DFT results

cubic TaNb3Mn8Sn4 (Pm-3m, cubic); r²SCAN; total magnetic moment 21.81 μB per formula unit